Q: What does r2SCAN with spin-orbit coupling in second variation give for the zirconium vanadium germanide Zr₃V₂Ge₃ (P6₃/mcm, #193)?
A: The orbital moment of the most magnetic atom in r2SCAN is -0.025 μB.

Task: estimate the r2SCAN+rVV10 with HSE06 band edges result for the selenium self-interstitial (Seᵢ) in Ge₂TeSe (Pm, #6) (remark: further charges may be stable).
Answer: transition level above valence band (0/-2) 0.16 eV and transition level below conduction band (0/-2) 0.04 eV

Task: estimate the r2SCAN+U result for Tl2MnF4 (I4/mmm).
Answer: mean Bader basin volume (Tl) 28.3 Å³, mean Bader basin volume (Mn) 9.4 Å³ and mean Bader basin volume (F) 14.2 Å³

Task: estimate the r2SCAN+U+rVV10 result for the potassium copper hafnium bromide KCu₂HfBr₈ (P-1, #2).
Answer: volume 29.9 Å³/atom

Task: estimate the PBEsol result for BaSr₅SO₃Te₂ (Cm, #8).
Answer: transverse speed of sound in a polycrystal 2.201 km/s and elastic Debye temperature 248.8 K

Q: What does r2SCAN give for Mg₃B₇O₁₃F (R3c, #161)?
A: The strongest Raman line is 204 cm-1, the strongest Raman line percent of area is 12, the strongest Raman line efficiency is 3.3 ×10⁻⁹ per cm per sr, the total Raman efficiency is 27 ×10⁻⁹ per cm per sr and the mean electronic permittivity is 2.57.

Q: What does r2SCAN give for HgZn2PuO6 (P1)?
A: The sizes of spin moments (with spin-orbit coupling, Pu) is 1.68 μB and the net spin moment (with spin-orbit coupling) is 1.88 μB per formula unit.

Q: What does r2SCAN give for Zr₂Cu₂Zn₁₅ intermetallic (R-3m, #166)?
A: The interband ε2 (3 eV) is 22 and the interband ε2 (5 eV) is 7.9.

Q: What does r2SCAN give for Sc₆RhAl₂ intermetallic (P-62m, #189)?
A: The permittivity at 633 nm (ε1) is -1.8 and the permittivity at 633 nm (ε2) is 13.

Q: What does r2SCAN give for D019 Ti₃In?
A: The bulk modulus is 116 GPa.

Task: estimate the r2SCAN+U result for Ag2FeF5 (Immm).
Answer: bulk over shear modulus 3.16, longitudinal sound speed 4.12 km/s, transverse sound speed 1.94 km/s, mean sound speed 2.19 km/s, Debye temperature 272 K and minimum lattice thermal conductivity 0.78 W/(m K)

Task: estimate the r2SCAN result for the scandium rhodium phosphide Sc₄Rh₇P₆ (Im-3m, #229).
Answer: colour CIELAB (L*) 76, colour CIELAB (a*) -7, colour CIELAB (b*) 2 and colour CIELAB (C*) 7

Task: estimate the r2SCAN+U result for the bismuth vanadium oxide Bi₅V₃O₁₅ (P1, #1).
Answer: net magnetic moment 0.00 μB/atom

Task: estimate the PBEsol result for half-Heusler ZrPdGe (F-43m).
Answer: lowest optical phonon at the zone centre (negative if imaginary) 188.1 cm⁻¹ and birefringence (extraordinary less ordinary index) 0.000

Task: estimate the r2SCAN result for the copper beryllium tin telluride Cu₂BeSnTe₄ (I-4, #82).
Answer: formation energy -0.24 eV/atom

Q: What does r2SCAN+SOC give for the lithium zirconium nitride LiZr₂N₃ (Immm, #71)?
A: The valence spin splitting is 0.00 meV, the valence spin splitting coefficient α is 0.00 eV Å, the conduction spin splitting is 0.00 meV and the conduction spin splitting coefficient α is 0.00 eV Å.